DFT results

NiAs-type BaO, Ba vacancy (V_Ba); r2SCAN with HSE06 band edges; FWHM at 300 K of the luminescence from electron capture by a centre of charge -1 0.46 eV
O6ScY3 in No. 148, Sc vacancy (V_Sc), Wyckoff position 3b at (0, 0, 0.5); r2SCAN with HSE06 band edges; FWHM at 300 K of the luminescence from electron capture by a centre of charge -2 0.63 eV
GaInN2 in No. 122, substitutional C impurity at the N site (C_N); r2SCAN with HSE06 band edges; full width at half maximum of the emission band at 300 K for hole capture at charge -1 0.29 eV
HfO4Ti in No. 13, substitutional Al impurity at the Hf site (Al_Hf); r2SCAN with HSE06 band edges (remark: further charges may be stable); FWHM at 300 K of the luminescence from electron capture by a centre of charge 0 0.69 eV
Cd2MgS3 in No. 44, substitutional N impurity at the S site (N_S), Wyckoff position 2b at (0, 0.5, 0.27); r2SCAN with HSE06 band edges (remark: further charges may be stable); FWHM at 300 K of the luminescence from electron capture by a centre of charge 0 0.42 eV
hexagonal perovskite Ba5O15Ta4, O vacancy (V_O), Wyckoff site 6i, x = 0.16, y = 0.84, z = 0.39; r2SCAN with HSE06 band edges (remark: further charges may be stable); full width at half maximum of the emission band at 300 K for hole capture at charge +1 0.71 eV
zinc-blende GaP in F-43m, P on Ga's site; DD-RSH-CAM; FWHM at 300 K of the luminescence from electron capture by a centre of charge +2 0.31 eV
BeMgSe2 in No. 122, substitutional Li impurity at the Be site (Li_Be); r2SCAN with HSE06 band edges (remark: further charges may be stable); FWHM at 300 K of the luminescence from electron capture by a centre of charge 0 0.41 eV
rutile O2Ti, substitutional Co impurity at the Ti site (Co_Ti); r2SCAN with HSE06 band edges; FWHM at 300 K of the luminescence from electron capture by a centre of charge 0 0.52 eV
Ca2HfO6Zr in No. 14, substitutional Al impurity at the Zr site (Al_Zr); r2SCAN with HSE06 band edges; FWHM at 300 K of the luminescence from electron capture by a centre of charge 0 0.71 eV
In2O6Te in No. 150, substitutional C impurity at the O site (C_O), Wyckoff site 6g, x = 0.09, y = 0.21, z = 0.22; r2SCAN with HSE06 band edges (remark: further charges may be stable); full width at half maximum of the emission band at 300 K for hole capture at charge +3 0.64 eV
LuMoNa2O8P in No. 73, Na antisite on the Lu site (Na_Lu); r2SCAN with HSE06 band edges (remark: further charges may be stable); FWHM at 300 K of the luminescence from electron capture by a centre of charge -1 0.77 eV